Calculated properties

| crystal | symmetry | method | net magnetisation [μB per formula unit] |
|---|---|---|---|
| antifluorite Be2B | No. 225 | DFT (PBE) | 0.00 |